Simulation summary

r²SCAN+rVV10 run on a-Hf22.8Al5.5Zr4.2Lu2.1O65.4 (remark: a learned potential made the glass) finished: density = 8.179 g/cm³, Young's modulus = 153.419 GPa, mean coordination of the cations = 6.052, mean bond length = 2.077 Å, formation energy = -3.639 eV/atom
r²SCAN+U run on TiF3 [C2/c], neutral missing fluorine atom, 8f site at (0.2, 0.05, 0.24), F-rich conditions finished: formation energy = 6.18 eV
DFT-r2SCAN run on SrCuZn3 [Cmcm] finished: resistivity times mean free path along worst axis = 17.5 ×10⁻¹⁶ Ω m²
r²SCAN+U run on Ti11OsO24 [C222] finished: largest atomic moment = 0.99 μB, magnetisation = 0.00 T, lead of parallel spins over the best other order = -1 meV per magnetic atom
r²SCAN shifted to the HSE06 gap run on CsCuSnF6 [P312] finished: refractive index at 589 nm (across c) = 1.48, refractive index at 589 nm (along c) = 1.44
DFT-r2SCAN run on Si2O3Se [Ima2] finished: shear modulus = 26 GPa, Young's modulus = 58 GPa
r²SCAN+rVV10 run on Bi2Sn3Se6 [R-3m] finished: binding energy of a hydrogen-like donor = 0.1 meV, orbital radius of a hydrogen-like donor = 406.2 Å, static permittivity that screens a point charge = 205.8
DFT-HSE06 run on SrCrFeP2 [I-4m2] (remark: doubtful) finished: formation energy = -0.60 eV/atom
DFT-r2SCAN run on Ca2Au4In3 [Cmce] finished: formation energy = -0.59 eV/atom
DFT-r2SCAN run on WTi2S2Se2Te2 [P3m1], at the lattice parameters of WMo2S2Se2Te2 finished: density of states within about 0.4 eV of the Fermi level = 0.533 states/eV per atom
DFT-HSE06 run on ZrIrCoAl [F-43m], +1.2% biaxial strain in the (001) plane finished: lowest optical phonon at the zone centre (negative if imaginary) = 158.0 cm⁻¹
r²SCAN+rVV10 run on PtSb(10-11) (P6_3/mmc)/InGaSb2(001) (P-4m2) [zincblende (100)] interface (remark: this method failed a lab check: work of separation) finished: work of separation = 1.72 J/m²